| Crystal | Symmetry | Method | Atomic volume [Å³/atom] |
|---|---|---|---|
| Co2Ni2CuBe2 | I4/mmm | DFT-r2SCAN | 9.8 |